Simulation summary

intermetallic Li$_{6}$Ir$_{7}$Al$_{16}$ (Fm-3m, cubic) by DFT (r2SCAN) -> a* − b* -20